DFT results

SrMnNb2N4 [Cmcm] by r²SCAN => mean atomic volume 12.0 Å³/atom
Sr4Ti3O10 [I4/mmm], Sr 3d5/2 core level by HSE => binding energy E_B (E_VBM = 0) 129.66 eV
tetragonal InGaP2(001) [zincblende (100)]/tetragonal Bi2OS2(001) junction by r2SCAN+rVV10 => separation work 0.64 J/m2, shortest interfacial contact distance 2.98 Å
Fe3 Ga1 Li4 O8 [R-3m] by r2SCAN+U shifted to the HSE06 gap => direct absorption edge (α = 1 μm⁻¹) 3.77 eV, theoretical onset–gap separation (E_onset − E_gap) 0.81 eV, direct absorption edge (α = 10 μm⁻¹) 4.08 eV, α_direct at λ = 589 nm 0.00 per μm, ideal PCE at 0.5 μm absorber thickness (direct transitions only) 1.0 %